{"compound": "Ga2Pt2Y", "space_group": "No. 139", "method": "PET-OMAD-S (machine-learned potential)", "cell volume V [Å³]": 176.1, "number of formula units Z": 2}
{"compound": "Li3Fr2IBr4", "space_group": "No. 8", "method": "GGA-PBEsol", "cell volume (Z = 2) [Å³]": 647.7}
{"compound": "KYS2", "space_group": "R-3m", "method": "TPSS", "unit cell volume (hexagonal axes, 12 atoms) [Å³]": 313.9}
{"compound": "SnPbBa2O6", "space_group": "No. 123", "method": "GGA-PBEsol", "conventional cell volume (Z = 1) [Å³]": 148.4, "volume per atom [Å³]": 14.84}
{"compound": "SrNiSn3", "space_group": "Pmn21", "method": "r²SCAN", "unit cell volume [Å³]": 247.7, "number of atoms in the cell": 10}
{"compound": "MoHfN2", "space_group": "No. 187", "method": "GGA-PBEsol", "cell volume V (4 atoms) [Å³]": 49.35}
{"compound": "V2CAs MAX phase", "method": "r²SCAN", "volume of the unit cell (Z = 2) [Å³]": 94.24}
{"compound": "PtSr2H6", "space_group": "No. 64", "method": "HSE06", "conventional cell volume (36 atoms) [Å³]": 438.6}
{"compound": "RuCoNbSi2", "space_group": "No. 119", "method": "HSE12", "unit-cell volume (Z = 2) [Å³]": 135.2, "volume per atom [Å³]": 13.52}
{"compound": "WMo3O12", "space_group": "No. 75", "method": "r²SCAN", "unit cell volume [Å³]": 217.5, "number of atoms in the cell": 16}
{"compound": "LaAg(CO3)2", "space_group": "C2/c", "method": "r2SCAN+rVV10", "unit cell volume [Å³]": 530.0, "number of formula units Z": 4, "volume per atom [Å³]": 13.25}
{"compound": "HfGe3O8", "space_group": "Cmmm", "method": "PET-OMat-S (machine-learned potential)", "unit cell volume [Å³]": 252.5, "number of formula units Z": 2}
{"compound": "Tl6NpCl12", "space_group": "P-1", "method": "r2SCAN+U", "cell volume [Å³]": 1283, "number of atoms in the cell": 38}
{"compound": "NaInO2", "space_group": "R-3m", "method": "GGA-PBE", "volume of the unit cell (hexagonal axes, 12 atoms) [Å³]": 155.0, "volume per atom [Å³]": 12.92}
{"compound": "PtCu", "space_group": "C2/m", "method": "PET-MAD-S 1.6 (machine-learned potential)", "volume of the unit cell [Å³]": 163.6, "number of atoms in the cell": 12}
{"compound": "Ga2Cu2Pa", "space_group": "No. 129", "method": "r2SCAN-L", "conventional cell volume [Å³]": 168.7, "number of atoms in the cell": 10}
{"compound": "CoMn", "space_group": "No. 187", "method": "LDA", "unit-cell volume [Å³]": 19.50, "number of atoms in the cell": 2, "volume per atom [Å³]": 9.749}
{"compound": "AuZrGe2", "space_group": "No. 123", "method": "PET-OMAD-S (machine-learned potential)", "volume of the unit cell (4 atoms) [Å³]": 69.52}
{"compound": "In9BiNi5", "space_group": "No. 157", "method": "HSE06", "conventional cell volume [Å³]": 298.5, "number of atoms in the cell": 15}
{"compound": "ZrCu2Tl2Se4", "space_group": "No. 12", "method": "r²SCAN", "volume of the conventional unit cell (Z = 2) [Å³]": 425.5}
{"compound": "ZnGeWO6", "space_group": "No. 149", "method": "r²SCAN", "unit-cell volume (9 atoms) [Å³]": 89.91, "volume per atom [Å³]": 9.990}
{"compound": "AlGa", "space_group": "No. 164", "method": "r²SCAN", "unit cell volume (4 atoms) [Å³]": 67.60, "volume per atom [Å³]": 16.90}
{"compound": "HfGeO4", "space_group": "No. 113", "method": "GGA-PBEsol", "volume of the conventional unit cell [Å³]": 130.5, "number of atoms in the cell": 12}
{"compound": "InHgCuTe3", "space_group": "No. 8", "method": "r²SCAN", "unit cell volume (Z = 2) [Å³]": 383.5}
{"compound": "Li3SbS4", "space_group": "P-43m", "method": "HSE06", "cell volume [Å³]": 232.4, "number of formula units Z": 1}
{"compound": "TcY3O7", "space_group": "No. 20", "method": "r²SCAN", "cell volume (44 atoms) [Å³]": 577.3}
{"compound": "GaZnNi4Hf2", "space_group": "No. 164", "method": "r²SCAN", "conventional cell volume (Z = 1) [Å³]": 112.6}
{"compound": "TiMoHfO6", "space_group": "No. 44", "method": "MACE-MPA-0 (machine-learned potential)", "unit cell volume (18 atoms) [Å³]": 187.6}
{"compound": "B2 TiNi", "space_group": "Pm-3m", "method": "SevenNet-l3i5 (machine-learned potential)", "cell volume V (2 atoms) [Å³]": 27.08, "volume per atom [Å³]": 13.54}
{"compound": "Si2SO3", "space_group": "No. 5", "method": "GGA-PBEsol", "cell volume V (Z = 2) [Å³]": 200.0}
{"compound": "Zn3Mg2O5", "space_group": "No. 8", "method": "PBE+D3(BJ)", "remark": "doubtful: the cell isn't fully relaxed", "unit cell volume [Å³]": 243.7, "number of formula units Z": 2, "volume per atom [Å³]": 12.18}
{"compound": "chalcopyrite AgAlS2", "space_group": "I-42d", "method": "LDA", "unit cell volume [Å³]": 322.2, "number of atoms in the cell": 16}